First-principles data

[DFT-r2SCAN] Er2Cu2O5 (Pna2_1, #33): NN Cu–O separation = 1.92 Å, NN Er–O separation = 2.19 Å
[DFT-r2SCAN] LaHfCo6B4 (Pmmm, #47): (ρλ)_max (worst transport axis) = 105 ×10⁻¹⁶ Ω m²
[DFT-PBEsol] ordered Hf0.2Zr0.8Zn (P4/mmm, #123), tantalum replacing hafnium, 1 in 4: energy of substitution = 0.9 eV
[DFT-r2SCAN] Ag2Au7Zn2 (P-1): NN Au–Zn separation = 2.65 Å, NN Ag–Zn separation = 2.68 Å, NN Ag–Au separation = 2.79 Å
[r²SCAN+rVV10] amorphous S64Ge36 (remark: a learned potential made the glass; its conductivities tend to be high): Cahill-Watson-Pohl minimum thermal conductivity at room temperature = 0.38 W/m·K, Cahill–Pohl κ_min in the high-temperature limit = 0.39 W/m·K, longitudinal acoustic velocity = 2.95 km s⁻¹, shear sound velocity = 1.65 km s⁻¹
[r²SCAN+D4] HfAg3 (P4/nmm, #129): G-modulus = 33 GPa, elastic modulus = 91 GPa
[DFT-r2SCAN] MgRhF6 (P312, #149): n(Rh 4d) per atom summed over filled states = 6.6, occupied Rh 4d band center relative to the valence band maximum = -3.29 eV, n(F 2p) per atom summed over filled states = 5.6, occupied F 2p band center relative to the valence band maximum = -3.76 eV
[r²SCAN+U+rVV10] caesium chromium triiodide (Pbcn, #60): me* (DOS) = 9.4 m_0, effective DOS Nc (T = 300 K) = 7.3e+20 cm^-3, spacing of the two lowest conduction bands in the spin channel of the CBM = 0.00 eV, effective mass (holes) = 3.6 m_0, hole DOS mass mdh = 4.1 m_0, Nv at room temperature = 2.1e+20 cm^-3
[r²SCAN+rVV10 with HSE06 band edges] 2H-tungsten(IV) sulfide, fluorine replacing sulfur: transition level ε(+1/0) measured from the VBM = 0.76 eV, transition level ε(+1/0) measured down from the CBM = 0.81 eV, transition level ε(0/-1) measured from the VBM = 1.32 eV, transition level ε(0/-1) measured down from the CBM = 0.25 eV
[r²SCAN+U] NiV2O4(SeO3)2 (P-1, #2): G-modulus = 50.5 GPa, elastic modulus = 122 GPa, Poisson's ratio σ = 0.21, theoretical density = 4.43 g cm⁻³, bulk modulus of elasticity = 66.4 GPa, universal anisotropy index (5G_V/GR + KV/KR − 6) = 0.62
[DFT-r2SCAN] LaY2Cu2Ga2 (R-3m): G-modulus = 35.3 GPa, elastic modulus = 89.1 GPa, Poisson's ratio σ = 0.26, theoretical density = 6.09 g cm⁻³, bulk modulus of elasticity = 58.6 GPa, universal anisotropy index (5G_V/GR + KV/KR − 6) = 0.83
[DFT-r2SCAN] Sr2ThZrN4 (P2/m, #10): me* = 0.36 m_0